Calculated properties

Task: estimate the HSE06 + SOC result for valence-band holes in BiRhS (P2_13).
Answer: Seebeck coefficient at 300 K (doping 1e+18 per cm³) 521 μV/K, Seebeck coefficient at 300 K (doping 1e+19 per cm³) 325 μV/K, Seebeck coefficient at 300 K (doping 1e+20 per cm³) 145 μV/K and Seebeck coefficient at 300 K (doping 1e+21 per cm³) 45 μV/K

Q: What does r²SCAN+rVV10 give for hexagonal YSF (0001) with a rhombohedral MgAl2Se4 (0001) overlayer?
A: The work of separation is 0.38 J/m², the shortest distance across is 3.00 Å and the interface dipole is -0.53 eV.